Computed values

crystal	symmetry	case	theory	remark	result
tetragonal Sr₂Cu₄BiAs₃	P-4m2, #115	-	r²SCAN	-	B_0 76 GPa
triclinic BaLa₂(TeO₆)(O₂)	P-1, #2	-	r²SCAN	-	magnitude of the La quadrupole coupling constant 48.8 MHz; highest La NQR frequency 10.3 MHz; tellurium electric field gradient (V_zz) -7.40 ×10²¹ V/m²; asymmetry parameter of the electric field gradient at Te 0.44
rhombohedral KBe₂PuCl₈	R-3, #148	-	r2SCAN+rVV10	-	site-resolved magnetic moment (Pu) 4.72 Bohr magnetons
orthorhombic La₂Rh₄Ge₃	Cmce, #64	-	r²SCAN	-	CIE 1976 lightness 77; CIELAB a* -2; b* 2; metric chroma C*_ab 3
orthorhombic Cu₂SnTe₃	Fdd2, #43	-	r2SCAN+rVV10	-	bulk resistivity times mean free path along the axis where the product is largest 761 ×10⁻¹⁶ Ω m²
triclinic Bi₄V₂O₁₁	P-1, #2	vanadium antisite on the Bi site, site 2i at 0.26 0.09 0.35	DD-RSH-CAM	further charges may be stable	(+2/+1) double donor level above the valence band 1.87 eV; (+2/+1) double donor level below the conduction band 2.18 eV
orthorhombic La₂PtO₄	Cmce, #64	at 300 K	r²SCAN	-	frequency below which phonons contribute 50% of κ_L in 100 nm grains 79 1/cm; frequency below which phonons contribute 90% of κ_L in 100 nm grains 340 1/cm
tetragonal Li₂BeGeS₄	I-42m, #121	-	r²SCAN	-	ρ 2.56 g/cm³; energy relative to the most stable decomposition products 43 meV atom⁻¹; cohesive energy per atom 3.88 eV atom⁻¹